Simulation summary

* Cu2ZrSe2S (C2/m): r2SCAN meta-GGA electrons per atom (filled shells, Cu 3d) 9.7, band centre from the valence band top (filled shells, Cu 3d) -2.43 eV, electrons per atom (filled shells, Zr 4d) 2.8, electrons per atom (filled shells, Se 4p) 4.7, band centre from the valence band top (filled shells, Se 4p) -3.35 eV, electrons per atom (filled shells, S 3p) 4.7
* MnZn₂ (No. 139): r2SCAN meta-GGA electrons per atom (filled shells, Mn 3d) 5.8, band centre from the Fermi level (filled shells, Mn 3d) -3.13 eV, electrons per atom (filled shells, Zn 3d) 10, band centre from the Fermi level (filled shells, Zn 3d) -7.76 eV
* LiTiO(AsO4) (Pnma): r2SCAN meta-GGA electrons per atom (filled shells, O 2p) 5.0, band centre from the valence band top (filled shells, O 2p) -2.26 eV
* Ga₂Mn₆Sn₄Y (No. 191): r2SCAN meta-GGA electrons per atom (filled shells, Ga 4p) 2.7, band centre from the Fermi level (filled shells, Ga 4p) -2.82 eV, electrons per atom (filled shells, Sn 5s) 1.5, band centre from the Fermi level (filled shells, Sn 5s) -7.41 eV, electrons per atom (filled shells, Sn 5p) 2.9, band centre from the Fermi level (filled shells, Sn 5p) -3.23 eV
* Ag₂Ca₃F₈ (No. 10): r2SCAN meta-GGA electrons per atom (filled shells, Ag 4d) 9.9, band centre from the valence band top (filled shells, Ag 4d) -1.07 eV, electrons per atom (filled shells, F 2p) 5.8, band centre from the valence band top (filled shells, F 2p) -3.27 eV
* CeLaRu₂Sn₂ (No. 8): r2SCAN meta-GGA electrons per atom (filled shells, Ce 4f) 1.1, band centre from the Fermi level (filled shells, Ce 4f) -1.52 eV, electrons per atom (filled shells, Ru 4d) 7.4, band centre from the Fermi level (filled shells, Ru 4d) -2.37 eV, electrons per atom (filled shells, Sn 5s) 1.3, band centre from the Fermi level (filled shells, Sn 5s) -7.78 eV
* Dy2CoGe2 (C2/m): r2SCAN meta-GGA electrons per atom (filled shells, Ge 4p) 3.0, band centre from the Fermi level (filled shells, Ge 4p) -2.83 eV
* CuPSiTi (No. 129): r2SCAN meta-GGA electrons per atom (filled shells, Ti 3d) 3.1, band centre from the Fermi level (filled shells, Ti 3d) -2.59 eV, electrons per atom (filled shells, Cu 3d) 9.7, band centre from the Fermi level (filled shells, Cu 3d) -4.09 eV, electrons per atom (filled shells, Si 3p) 2.9, band centre from the Fermi level (filled shells, Si 3p) -4.43 eV
* HfO₇P₂ (No. 14): r2SCAN meta-GGA electrons per atom (filled shells, Hf 5d) 1.7, band centre from the valence band top (filled shells, Hf 5d) -3.94 eV, electrons per atom (filled shells, P 3p) 1.1, band centre from the valence band top (filled shells, P 3p) -5.27 eV, electrons per atom (filled shells, O 2p) 5.0, band centre from the valence band top (filled shells, O 2p) -2.80 eV
* Ba2InMoO6 (I4/mmm): r2SCAN+U electrons per atom (filled shells, Mo 4d) 3.5, band centre from the valence band top (filled shells, Mo 4d) -4.89 eV, electrons per atom (filled shells, O 2p) 5.0, band centre from the valence band top (filled shells, O 2p) -3.45 eV
* CrNb₂Te₆ (No. 12): r2SCAN+rVV10 electrons per atom (filled shells, Cr 3d) 4.9, band centre from the Fermi level (filled shells, Cr 3d) -1.94 eV, electrons per atom (filled shells, Nb 4d) 4.2, band centre from the Fermi level (filled shells, Nb 4d) -2.51 eV, electrons per atom (filled shells, Te 5s) 1.8, band centre from the Fermi level (filled shells, Te 5s) -11.17 eV
* Au₆SnZn₈ (No. 148): r2SCAN meta-GGA electrons per atom (filled shells, Au 5d) 9.8, band centre from the Fermi level (filled shells, Au 5d) -5.19 eV, electrons per atom (filled shells, Zn 3d) 10, band centre from the Fermi level (filled shells, Zn 3d) -7.52 eV, electrons per atom (filled shells, Sn 5s) 1.7, band centre from the Fermi level (filled shells, Sn 5s) -7.73 eV
* CoPt₃Rh₂ (No. 11): r2SCAN meta-GGA electrons per atom (filled shells, Co 3d) 7.5, band centre from the Fermi level (filled shells, Co 3d) -2.87 eV, electrons per atom (filled shells, Rh 4d) 8.2, band centre from the Fermi level (filled shells, Rh 4d) -2.82 eV, electrons per atom (filled shells, Pt 5d) 8.9, band centre from the Fermi level (filled shells, Pt 5d) -3.69 eV
* Ba2Au4Ge5 (Fmmm): r2SCAN meta-GGA electrons per atom (filled shells, Ge 4p) 3.0, band centre from the Fermi level (filled shells, Ge 4p) -3.12 eV
* AlNi₇P₂ (No. 139): r2SCAN meta-GGA electrons per atom (filled shells, Ni 3d) 8.9, band centre from the Fermi level (filled shells, Ni 3d) -2.36 eV, electrons per atom (filled shells, Al 3p) 2.5, band centre from the Fermi level (filled shells, Al 3p) -4.15 eV, electrons per atom (filled shells, P 3p) 3.9, band centre from the Fermi level (filled shells, P 3p) -5.86 eV
* HoPtSb (F-43m): r2SCAN meta-GGA electrons per atom (filled shells, Sb 5p) 3.6, band centre from the valence band top (filled shells, Sb 5p) -3.56 eV
* Br₅Re (No. 2): r2SCAN+rVV10 electrons per atom (filled shells, Re 5d) 5.1, band centre from the Fermi level (filled shells, Re 5d) -3.55 eV, electrons per atom (filled shells, Br 4p) 5.2, band centre from the Fermi level (filled shells, Br 4p) -2.74 eV
* AsNi₂Se₃ (No. 164): r2SCAN+rVV10 electrons per atom (filled shells, Ni 3d) 8.7, band centre from the Fermi level (filled shells, Ni 3d) -2.68 eV, electrons per atom (filled shells, As 4s) 1.9, band centre from the Fermi level (filled shells, As 4s) -10.79 eV, electrons per atom (filled shells, As 4p) 3.3, band centre from the Fermi level (filled shells, As 4p) -3.27 eV
* Pd(NH3)2(NO2)2 (P-1): r2SCAN+rVV10 electrons per atom (filled shells, H 1s) 0.5, band centre from the valence band top (filled shells, H 1s) -6.94 eV
* GdNi₄Y₃ (No. 6): r2SCAN meta-GGA electrons per atom (filled shells, Ni 3d) 8.9, band centre from the Fermi level (filled shells, Ni 3d) -1.85 eV
* FeGaRb₂Se₄ (No. 70): r2SCAN+rVV10 electrons per atom (filled shells, Rb 4p) 6.0, band centre from the valence band top (filled shells, Rb 4p) -10.83 eV, electrons per atom (filled shells, Fe 3d) 6.2, band centre from the valence band top (filled shells, Fe 3d) -3.76 eV, electrons per atom (filled shells, Ga 4s) 1.0, band centre from the valence band top (filled shells, Ga 4s) -7.52 eV
* GaPtTa₆ (No. 200): r2SCAN meta-GGA electrons per atom (filled shells, Ga 4p) 2.5, band centre from the Fermi level (filled shells, Ga 4p) -3.46 eV
* GeS₃Tl₂ (No. 12): r2SCAN+rVV10 electrons per atom (filled shells, S 3p) 4.5, band centre from the valence band top (filled shells, S 3p) -2.54 eV
* Cu₂GeHgS₂Se₂ (No. 5): r2SCAN meta-GGA electrons per atom (filled shells, Ge 4p) 2.2, electrons per atom (filled shells, Se 4p) 4.7, band centre from the valence band top (filled shells, Se 4p) -3.65 eV, electrons per atom (filled shells, S 3p) 4.8, band centre from the valence band top (filled shells, S 3p) -4.21 eV
* YbHfRh2 (P4/mmm): r2SCAN meta-GGA electrons per atom (filled shells, Rh 4d) 8.3, band centre from the Fermi level (filled shells, Rh 4d) -2.93 eV
* MgSi₂ (No. 166): r2SCAN meta-GGA electrons per atom (filled shells, Si 3p) 3.2, band centre from the Fermi level (filled shells, Si 3p) -4.04 eV
* InMgZn (No. 194): r2SCAN meta-GGA electrons per atom (filled shells, Zn 3d) 10, band centre from the Fermi level (filled shells, Zn 3d) -7.80 eV, electrons per atom (filled shells, In 5s) 1.6, band centre from the Fermi level (filled shells, In 5s) -5.71 eV, electrons per atom (filled shells, In 5p) 3.1, band centre from the Fermi level (filled shells, In 5p) -3.19 eV
* Cu₂S₄TaTl (No. 40): r2SCAN meta-GGA electrons per atom (filled shells, S 3p) 4.6, band centre from the valence band top (filled shells, S 3p) -3.20 eV
* Mg₄Pt₅Ti (No. 123): r2SCAN meta-GGA electrons per atom (filled shells, Ti 3d) 2.8, band centre from the Fermi level (filled shells, Ti 3d) -2.47 eV, electrons per atom (filled shells, Pt 5d) 9.3, band centre from the Fermi level (filled shells, Pt 5d) -3.52 eV
* CaNbO3 (Pnma): r2SCAN meta-GGA electrons per atom (filled shells, Nb 4d) 3.0, band centre from the Fermi level (filled shells, Nb 4d) -5.55 eV, electrons per atom (filled shells, O 2p) 5.0, band centre from the Fermi level (filled shells, O 2p) -6.20 eV
* TiRuCl6 (P31m): r2SCAN+U+rVV10 electrons per atom (filled shells, Ti 3d) 2.4, electrons per atom (filled shells, Ru 4d) 6.8, band centre from the valence band top (filled shells, Ru 4d) -1.91 eV, electrons per atom (filled shells, Cl 3p) 5.3, band centre from the valence band top (filled shells, Cl 3p) -3.67 eV
* CaMg2BiN (P4/mmm): r2SCAN meta-GGA electrons per atom (filled shells, Bi 6s) 1.8, band centre from the Fermi level (filled shells, Bi 6s) -10.93 eV, electrons per atom (filled shells, Bi 6p) 4.9, band centre from the Fermi level (filled shells, Bi 6p) -2.32 eV, electrons per atom (filled shells, N 2p) 4.9, band centre from the Fermi level (filled shells, N 2p) -2.80 eV